formula	space group	theory	remark	result
CoHo₆Te₂	P6̄2m, hexagonal	r2SCAN+rVV10	4f levels left out	states at Fermi level with spin-orbit coupling 0.77 per eV per atom
Ga₃Hf₂Zn	Cmmm, orthorhombic	r²SCAN	-	states at Fermi level with spin-orbit coupling 0.36 per eV per atom
Au₄BaBiIn₂	R3̄m, rhombohedral	r²SCAN	-	states at Fermi level with spin-orbit coupling 0.36 per eV per atom
BiLa₆Zn₅	Cmmm, orthorhombic	r²SCAN	-	states at Fermi level with spin-orbit coupling 0.70 per eV per atom
BiSn₃Te₆	P2₁/m, monoclinic	r2SCAN+rVV10	-	states at Fermi level with spin-orbit coupling 0.26 per eV per atom
Ni₉Si₂W	P4/mmm, tetragonal	r²SCAN	-	states at Fermi level with spin-orbit coupling 0.68 per eV per atom; cohesive energy with spin-orbit coupling 5.10 eV/atom
BaLiTe₂	P4/nmm, tetragonal	r2SCAN+rVV10	-	states at Fermi level with spin-orbit coupling 0.12 per eV per atom
CoPaON	P4/mmm	r²SCAN	-	states at Fermi level with spin-orbit coupling 0.59 per eV per atom
AlTiVW	F4̄3m, cubic	r²SCAN	-	states at Fermi level with spin-orbit coupling 0.29 per eV per atom; cohesive energy with spin-orbit coupling 5.34 eV/atom
AgLaSn	Pnma, orthorhombic	r²SCAN	-	states at Fermi level with spin-orbit coupling 0.27 per eV per atom
BiCdCs	P4/nmm, tetragonal	r2SCAN+rVV10	-	states at Fermi level with spin-orbit coupling 0.09 per eV per atom
Ag₂SnSr₂	P4/mbm, tetragonal	r²SCAN	-	states at Fermi level with spin-orbit coupling 0.41 per eV per atom